Computed values

crystal, space group, theory, volume [Å³/atom]
Ba2SrCaAu, P4/mmm, r²SCAN, 51
Rb3YO3, "C2/m, No. 12", r²SCAN, 24